When orthorhombic PbN2S2 (space group P212121, orthorhombic) is calculated with r²SCAN+rVV10, the VB1–VB2 splitting is 0.00 eV.

When orthorhombic RbGe3P3 (space group Pmc21, orthorhombic) is calculated with r²SCAN+rVV10, the VB1–VB2 splitting is 0.00 eV.

We ran r2SCAN on cubic ordered Ga0.875Al0.125P (space group F-43m, cubic) and found that its VB1–VB2 splitting is 0.00 eV.

We ran r2SCAN on monoclinic BiAu3O6 (space group C2/m, monoclinic) and found that its VB1–VB2 splitting is 0.77 eV.

When monoclinic Mg3(BO3)(OH)2F (space group Pm, monoclinic) is calculated with r2SCAN, the VB1–VB2 splitting is 0.05 eV.

We ran r²SCAN+rVV10 on triclinic ZnIn2Te2Se2 (space group P1, triclinic) and found that its VB1–VB2 splitting is 0.13 eV.

We ran r²SCAN+rVV10 on trigonal SnAs4Te7 (space group P-3m1, trigonal) and found that its VB1–VB2 splitting is 0.20 eV.

When triclinic C10H4CuN5O2 (space group P-1, triclinic) is calculated with r²SCAN+rVV10, the VB1–VB2 splitting is 0.23 eV.

When monoclinic Na2TiO2S (space group C2/c, monoclinic) is calculated with r2SCAN, the VB1–VB2 splitting is 0.11 eV.

When triclinic C20H24Cl4N2O4Pd (space group P-1, triclinic) is calculated with r²SCAN+rVV10, the VB1–VB2 splitting is 0.01 eV.

When tetragonal GaTiSbO6 (space group P42nm, tetragonal) is calculated with r2SCAN, the VB1–VB2 splitting is 0.37 eV.

When ZnAl2Te2Se2 (space group C2) is calculated with r²SCAN+rVV10, the VB1–VB2 splitting is 0.30 eV.